r²SCAN run on tetragonal LuAlH4F2 (I4/mmm) (remark: doubtful: the cell and its end members may not have kept one structure) finished: LuAlF6–LuAlH6 mixing energy (Fm-3m endmembers as reference) = 9.909 meV/atom